AlB$_{4}$Mg$_{6}$Sc in #187
functional: GGA-PBEsol
average volume per atom: 15.4 Å³/atom

AgBa$_{3}$NaTe$_{3}$ in #221
functional: HSE06 hybrid DFT
calculated band gap E$_{g}$: 1.56 eV